Calculated properties

formula & symmetry & theory & result \\
\hline
GeAsTe & Pnna, No. 52 & r²SCAN+rVV10 & elastic constant (C11) 65.6 GPa; elastic constant (C12) 33.8 GPa; elastic constant (C13) 14.3 GPa; elastic constant (C22) 59.1 GPa; elastic constant (C23) 4.7 GPa; elastic constant (C33) 19.2 GPa \\
Ag3PTe4 & Pmn21 & r²SCAN+rVV10 & elastic constant (C11) 57.2 GPa; elastic constant (C12) 35.8 GPa; elastic constant (C13) 24.2 GPa; elastic constant (C22) 60.5 GPa; elastic constant (C23) 34.3 GPa; elastic constant (C33) 66.7 GPa \\
Ca3Pt2Si4 & C2/m & DFT-r2SCAN & elastic constant (C46) -8.8 GPa \\
ScCo6Si6 & P6/mmm & DFT-r2SCAN & elastic constant (C11) 391 GPa; elastic constant (C12) 110 GPa; elastic constant (C13) 91.3 GPa; elastic constant (C33) 560 GPa; elastic constant (C44) 123 GPa \\